Computed values

1. WO(SO4)2 (P21/c): r2SCAN+rVV10 electron mass (at 9° from c) 9.5 m_e, electron mass (along b) 10 m_e, electron mass (at 9° from the normal to the bc plane) 41 m_e
2. CsMgSbBr6 (P312): DFT-LDA shear modulus (Hill average) 5.06 GPa, Young's modulus (Hill average) 13.78 GPa, elastic constant C11 27.30 GPa, elastic constant C12 15.72 GPa, elastic constant C13 13.67 GPa